r²SCAN predicts that tetragonal LaPtGaAl2 intermetallic [#107] has a states at the Fermi level of 0.48 per eV per atom.

r²SCAN gives hexagonal TiVNi6 intermetallic [#187] a colour CIELAB (L*) of 84, a colour CIELAB (a*) of 1, a colour CIELAB (b*) of -2 and a colour CIELAB (C*) of 3.

r²SCAN predicts that tetragonal Sc3Ni2Zn intermetallic [#123] has a states at the Fermi level per eV per atom of its element (Sc 3d) of 0.59, a states at the Fermi level per eV per atom of its element (Ni 3d) of 0.43 and a states at the Fermi level per eV per atom of its element (Zn 3d) of 0.012.

r2SCAN+rVV10 gives rhombohedral bismuth arsenide Bi4As3 [#166] an electrons per atom (filled shells, Bi 6s) of 1.9, a band centre from the Fermi level (filled shells, Bi 6s) of -11.02 eV, an electrons per atom (filled shells, Bi 6p) of 2.8, a band centre from the Fermi level (filled shells, Bi 6p) of -3.28 eV, an electrons per atom (filled shells, As 4s) of 1.8 and a band centre from the Fermi level (filled shells, As 4s) of -10.84 eV.

r²SCAN predicts that monoclinic cesium cadmium phosphate [#4] has an elastic constant (C46) of 2.4 GPa.

PBEsol+DMFT at 600 K gives monoclinic calcium copper oxide Ca5Cu6O12 [#13] a magnetic ions' share of the states at the poorer edge of the gap by DMFT, taken as 0 if there is no gap or a wide band sets it of 0.00 %.

r²SCAN predicts that orthorhombic YHfZn4 intermetallic [#47] has a reflectance (450 nm) of 37 %, a reflectance (550 nm) of 48 %, a reflectance (633 nm) of 55 % and a reflectance (650 nm) of 56 %.

r²SCAN gives rhombohedral Ba3Pd8Bi intermetallic [#160] a colour CIELAB (L*) of 74, a colour CIELAB (a*) of 1, a colour CIELAB (b*) of 0.00 and a colour CIELAB (C*) of 1.

r2SCAN+rVV10 gives a-SiO0.839N0.774 (remark: a learned potential made the glass) a harmonic heat capacity (500 K) of 0.963 J/(g K) and a harmonic heat capacity (600 K) of 1.03 J/(g K).

r²SCAN gives LaCrPuO6 [P-31c] an electron mass (in the ab plane) of 33 m_e and an electron mass (along c) of 35 m_e.

r2SCAN+rVV10 predicts that W2Fe3Ge [P63/mmc] has a density of 13.01 g/cm³, an energy above competing phases of 53 meV/atom, a cohesive energy of 5.95 eV/atom and a states at Fermi level of 0.47 per eV per atom.

r2SCAN+rVV10 gives monoclinic cesium scandium zirconium telluride Cs3Sc2ZrTe6 [#12] a volume of 35.0 Å³ per atom.

r2SCAN+rVV10 with HSE06 band edges gives ZnSiAs2(100) deposited on CaTiO3(010) a valence offset (film less substrate) of 3.15 eV and a conduction offset (film less substrate) of 0.91 eV.

r²SCAN predicts that monoclinic Ba4PdAu2 intermetallic [#12] has an interband ε2 (3 eV) of 4.3 and an interband ε2 (5 eV) of 4.0.

DFT-LDA predicts that RbK4AuP2 [R-3m] has a volume of 28.0 Å³ per atom.

r2SCAN+rVV10 with HSE06 band edges gives interstitial H in Cu2HgSiTe3S [Cm] (in the growth that favours it most) a formation energy with Fermi level at valence band top (charge +1) of 1.17 eV and a formation energy with Fermi level at valence band top (charge -1) of 2.08 eV.

r2SCAN+rVV10 predicts that trigonal cadmium iodide CdI [#164] has an energy of formation of -0.48 eV per atom.

GGA-PBEsol predicts that monoclinic thallium mercury tin sulfide Tl2HgSnS4 [#5] has a hole mass (harmonic mean over directions) of 0.509 m_e.

r²SCAN predicts that K2LiBO3 [C2] (remark: signs depend on the cell's orientation) has a piezoelectric strain coefficient (d34) of -1.3 pC/N and a piezoelectric strain coefficient (d36) of -4.1 pC/N.

OFR2 gives Bi4Se3STe2 [Pm] a hole mass (harmonic mean over directions) of 0.664 m_e.

r²SCAN predicts that rhombohedral CuSiAsS [#160] has a rms displacement along one axis at 0 K (Cu) of 0.051 Å, a rms displacement along one axis at 0 K (Si) of 0.048 Å, a rms displacement along one axis at 0 K (As) of 0.039 Å and a rms displacement along one axis at 0 K (S) of 0.049 Å.

r2SCAN+U gives tetragonal zirconium vanadium oxide ZrVO4 [#109] a field gradient Vzz (Zr) of 9.59 ×10²¹ V/m², a field gradient's asymmetry (Zr) of 0.10, a quadrupole coupling size (Zr) of 40.8 MHz, a highest NQR line (Zr) of 12.2 MHz, a field gradient Vzz (V) of 8.04 ×10²¹ V/m² and a field gradient's asymmetry (V) of 0.93.

r²SCAN predicts that the (110) surface of tetragonal TaAu2Cu intermetallic [#99] (6.1 Å thin film) has a work function of 4.61 eV.

r2SCAN with HSE06 band edges predicts that Cu vacancy in Cu2HfSe3 [C2/m] (site 4i at 0.29 0 0.56) has a transition level above valence band (0/-1) of 0.04 eV and a transition level below conduction band (0/-1) of 1.23 eV.

r²SCAN gives orthorhombic tungsten manganese boride WMn2B4 [#71] a ratio of the second-greatest to the greatest of the three principal plasma energies of 1, a share of sunlight that a flat surface absorbs of 42 %, a transmittance of daylight through a film 200 nm thick of 0.00 %, a plasmonic quality −ε1/ε2 at 555 nm of 0.00, a reflectance at 555 nm of 54 % and a contrast of the reflectance between polarisations at 555 nm of 0 points.

HSE predicts that rhombohedral Cs2SrSe2O8 [#166] has an energy of formation of -1.59 eV per atom.

r2SCAN+rVV10 predicts that tetragonal hafnium phosphide Hf3P4 [#129] has a volume of 17.8 Å³ per atom.

r2SCAN shifted to the HSE06 gap predicts that monoclinic barium erbium bismuth oxide Ba2ErBiO6 [#12] has a refractive index at 589 nm (along b) of 2.08, a refractive index at 589 nm (perpendicular to the bc plane) of 2.08 and a refractive index at 589 nm (along c) of 2.09.

r²SCAN predicts that the (001) tetragonal BaGe2P2 surface [#105] (terminated by a half layer of Ba over Ba and 2 Ge, from the bulk band edges) has a surface ionization energy of 2.40 eV.

r²SCAN predicts that MgBe3Al4B4 [P-43m] (no spin) has a volume of 11.1 Å³ per atom.

r²SCAN gives La2AsN [P4/nmm] a density of 6.08 g/cm³.

MS2 gives cubic Ti3Cu intermetallic [#223] (keeping the Ti3Au lattice) a density of states within about 0.2 eV of the Fermi level of 1.251 states/eV per atom.